Crystal	Space group	Method	Shear modulus G [GPa]	E-modulus [GPa]	Poisson ratio (ν)	ρ_calc [g/cm^3]	Inverse volume compressibility [GPa]	Elastic anisotropy index Aᵁ
VNiPd₂	I4/mmm, no. 139	DFT (r2SCAN)	91.0	236	0.30	10	194	0.97
AgPtF₆	P1̄, no. 2	DFT (r2SCAN)	12.9	34.5	0.34	6.36	33.4	3.5